{"compound": "Mg2PdSn", "space_group": "P4/mmm", "method": "r2SCAN meta-GGA", "Fermi-level density of states [per eV per atom]": 0.30}
{"compound": "hexagonal La2O3", "space_group": "P-3m1", "method": "HSE06 hybrid DFT", "calculated lowest direct bandgap [eV]": 5.42, "calculated fundamental gap including spin–orbit effects [eV]": 5.27, "experiment": "band gap 5.7 eV; La2O3 (C-form, Ia-3): optical gap 5.6 eV (film, onset of strong absorption, UV absorption edge)"}
{"compound": "La8PtAs3Te4", "space_group": "R-3m", "system": "neutral vacancy on the arsenic sublattice, 32-atom supercell, referenced to the pure elements", "method": "optB88-vdW", "remark": "doubtful: it includes the strain energy of another functional's geometry", "formation energy E_f [eV]": 4.20}
{"compound": "MgS0.125Te0.875/Zn0.0625Cd0.75Mg0.1875Te on CdTe(110)", "method": "HSE06+SOC", "conduction band discontinuity ΔE_c (positive if higher in Zn0.0625Cd0.75Mg0.1875Te) [eV]": -0.493, "valence band discontinuity ΔE_v (positive if higher in MgS0.125Te0.875) [eV]": -0.503, "calculated energy gap of MgS0.125Te0.875 [eV]": 2.531, "calculated energy gap of Zn0.0625Cd0.75Mg0.1875Te [eV]": 1.535}
{"compound": "Na4RuH6", "space_group": "R-3c", "method": "r2SCAN meta-GGA", "bulk modulus [GPa]": 24}
{"compound": "InAs/In0.125Ga0.875Sb on InAs(001)", "method": "HSE06+SOC", "conduction band discontinuity ΔE_c (positive if higher in In0.125Ga0.875Sb) [eV]": 0.823, "valence band discontinuity ΔE_v (positive if higher in InAs) [eV]": -0.655, "calculated energy gap of InAs [eV]": 0.300, "calculated energy gap of In0.125Ga0.875Sb [eV]": 0.468}
{"compound": "Fe4Ag5", "space_group": "I4/mmm", "method": "MACE-MPA-0 (machine-learned potential)", "bulk modulus [GPa]": 93}
{"compound": "ZnP4", "space_group": "P41212", "method": "r2SCAN meta-GGA", "calculated band gap [eV]": 1.14}
{"compound": "HfRh4Zn2Al", "space_group": "P4/mmm", "method": "PBEsol+SOC", "energy of the highest-frequency phonon mode [meV]": 39}
{"compound": "Ca3LaPd8", "space_group": "R3m", "method": "r2SCAN meta-GGA", "formation enthalpy [eV atom⁻¹]": -0.75}
{"compound": "ZnFeIrO6", "space_group": "P-31c", "method": "r2SCAN+U", "formation enthalpy [eV atom⁻¹]": -1.10}
{"compound": "SrIrPdGaSn", "space_group": "P4/nmm", "method": "r2SCAN meta-GGA", "electric field gradient V_zz at Sr [×10²¹ V/m²]": -1.00, "electric field gradient asymmetry η at the strontium nucleus": 0.00, "size of the Sr NMR quadrupolar coupling C_Q [MHz]": 7.41, "position of the highest-frequency peak in the strontium NQR spectrum [MHz]": 1.23, "electric field gradient V_zz at Pd [×10²¹ V/m²]": -3.31, "electric field gradient asymmetry η at the palladium nucleus": 0.00}